Computed values

crystal; space group; system; theory; remark; result; expt.
BaSrFe4P2As2; Amm2; -; GGA-PBEsol; -; "density of states within about 0.4 eV of the Fermi level 0.695 states/eV per atom; shear modulus (Hill average) 54.24 GPa; Young's modulus (Hill average) 136.2 GPa; highest zone-centre vibration of the computed cell 421.6 cm⁻¹; energy of mixing from SrFe2PAs and BaFe2PAs in the I4mm structure 10.75 meV/atom; Poisson's ratio (Hill average) 0.255"; -
BaAg3Sb2; P-1, #2; neutral vacancy on the Ag sublattice (next to 7 Ag and 3 Sb), 24-atom simulation cell; GGA-PBEsol; -; density of states within about 0.4 eV of the Fermi level 0.251 states/eV per atom; -
HfZr2TiN4; P-6m2; Cr substituting for Ti, 1 in 4; GGA-PBEsol; -; "density of states within about 0.4 eV of the Fermi level 0.335 states/eV per atom; spin polarisation near the Fermi level 9.17 %; net spin moment of the cell 1.303 μB; largest spin moment on one atom 1.339 μB"; -
TaNbN2; P3m1, #156; Ti-for-Nb substitution (site 4 of 4), Ti doping level: 8.33%; GGA-PBEsol; -; density of states within about 0.4 eV of the Fermi level 0.220 states/eV per atom; -
BaCuCrAs2; I-4m2, #119; -; r²SCAN+rVV10; -; "density of states within about 0.4 eV of the Fermi level 0.386 states/eV per atom; spin polarisation near the Fermi level 94.80 %; largest spin moment on one atom 3.215 μB"; -
Au (gold); Fm-3m, #225; -; vdW-DF2; -; density of states within about 0.4 eV of the Fermi level 0.287 states/eV per atom; -
Y3AuAl3Ge2; P31m, #157; Hf-for-Y substitution, 1 of 9 replaced; MS-B86bl; -; density of states within about 0.4 eV of the Fermi level 0.454 states/eV per atom; -
NaCl-type scandium monoselenide; -; Mo-for-Sc substitution, 1 of 16 replaced; HSE; -; density of states within about 0.4 eV of the Fermi level 0.475 states/eV per atom; -
Y8Nb4Ir16GaSi11; Imm2, #44; -; GGA-PBEsol; -; density of states within about 0.4 eV of the Fermi level 0.561 states/eV per atom; -
Nb2Si3C5; P3m1, #156; Sb-for-Si substitution (site 3 of 3), Sb doping level: 16.7%; HSE; -; density of states within about 0.4 eV of the Fermi level 0.216 states/eV per atom; -
SrCaNi4Sn2; P-6m2, #187; neutral vacancy on the Ca sublattice, 32-atom simulation cell; GGA-PBEsol; -; density of states within about 0.4 eV of the Fermi level 0.682 states/eV per atom; -
Y4IrSe3; Cmmm, #65; -; OFR2; -; density of states within about 0.4 eV of the Fermi level 0.615 states/eV per atom; -
Ir3CuAl4; P4/mmm, #123; neutral N at an interstitial site, 32-atom simulation cell; r²SCAN; doubtful: the average over energy may be far from the value at the Fermi level itself, and can even change the other way; density of states within about 0.4 eV of the Fermi level 0.192 states/eV per atom; -
Mg2Ir5CoB2; P4/mbm, #127; neutral H at an interstitial site, 40-atom simulation cell; r²SCAN; -; "density of states within about 0.4 eV of the Fermi level 0.362 states/eV per atom; spin polarisation near the Fermi level -22.66 %; net spin moment of the cell 11.1 μB; largest spin moment on one atom 2.282 μB"; -
PdPtIn2; Immm, #71; -; GGA-PBEsol; -; density of states within about 0.4 eV of the Fermi level 0.351 states/eV per atom; -
TiMo2TaS8; P-6m2, #187; -; GFN1-xTB (tight binding); doubtful: it relaxed to a cell whose proportions differ from the given one's by over 8%; "density of states within about 0.4 eV of the Fermi level 0.458 states/eV per atom; shear modulus (Hill average) 20.05 GPa; Young's modulus (Hill average) 53.68 GPa; elastic constant C11 143.8 GPa; elastic constant C12 48.75 GPa; elastic constant C13 14.17 GPa"; -
Hf3Ru4Ge; Pmmm; As substituting for Ge, 1 in 4; r²SCAN+SOC; -; density of states within about 0.4 eV of the Fermi level 0.274 states/eV per atom; -
Nb2CuAl3; P63/mmc, #194; Pd-for-Cu substitution, Pd doping level: 16.7%; HISS; -; density of states within about 0.4 eV of the Fermi level 0.215 states/eV per atom; -
FeSi5; I4/mcm, #140; -1% (001) biaxial strain; r²SCAN; -; "density of states within about 0.4 eV of the Fermi level 0.452 states/eV per atom; energy relative to the unstrained cell 2.652 meV/atom; mean in-plane stress, positive in tension -3.393 GPa"; -
Pt2Se3Te; Pm, #6; -; r²SCAN+D3(BJ)+SOC; -; density of states within about 0.4 eV of the Fermi level 0.288 states/eV per atom; -
Mg3Y3CuSi2; P-62m; Hf substituting for Y, 1 in 9; BEEF-vdW; -; density of states within about 0.4 eV of the Fermi level 0.438 states/eV per atom; -
L12 TiIr3; Pm-3m; -; SOGGA; -; density of states within about 0.4 eV of the Fermi level 0.686 states/eV per atom; -
Ni2AuZn; C2/m, #12; -; vdW-DF-cx; -; "density of states within about 0.4 eV of the Fermi level 1.151 states/eV per atom; largest spin moment on one atom 0.002 μB"; -
Y3Sc3IrTe2; P31m, #157; neutral Ir self-interstitial, 27-atom simulation cell; HSE; -; density of states within about 0.4 eV of the Fermi level 0.562 states/eV per atom; -
MnGaGe; P4/nmm, #129; -; HSE; -; "density of states within about 0.4 eV of the Fermi level 0.267 states/eV per atom; spin polarisation near the Fermi level -1.34 %; largest spin moment on one atom 4.014 μB"; ordered moment 1.66 μB (Cu2Sb type, for Mn, M(I) site)
VPt2S2Se4; P3m1, #156; ferromagnetic order; rev-vdW-DF2; -; "density of states within about 0.4 eV of the Fermi level 0.393 states/eV per atom; spin polarisation near the Fermi level 59.72 %; largest spin moment on one atom 1.347 μB"; -
Nb5Si3 (pentaniobium trisilicide); Fmmm, #69; As-for-Si substitution (9-fold site), 1 of 12 replaced; WC; -; density of states within about 0.4 eV of the Fermi level 0.466 states/eV per atom; -
Ba2Sr2Pd; P4/mmm, #123; -; GGA-PBEsol; -; density of states within about 0.4 eV of the Fermi level 0.828 states/eV per atom; -
NiGaSi2O6; R3; -; r²SCAN+rVV10; -; "density of states within about 0.4 eV of the Fermi level 0.256 states/eV per atom; spin polarisation near the Fermi level -87.50 %; largest spin moment on one atom 1.399 μB"; -
La7Pt28Al19Sn2; P-1, #2; intermediate defect pair; optB88-vdW; -; density of states within about 0.4 eV of the Fermi level 0.310 states/eV per atom; -
TaTi4S7Se3; P3m1, #156; fixed TaSn4S7Se3 cell; vdW-DF; -; density of states within about 0.4 eV of the Fermi level 0.563 states/eV per atom; -
USbSe; P4/nmm, #129; -; HSE; -; "density of states within about 0.4 eV of the Fermi level 0.371 states/eV per atom; spin polarisation near the Fermi level 65.43 %; largest spin moment on one atom 2.551 μB"; ordered moment 1.5 μB (ZrSiS type, for U)